According to DFT-r2SCAN, orthorhombic K4LaPtSi3 (Pmmn) has an E_f of -0.4 eV atom⁻¹.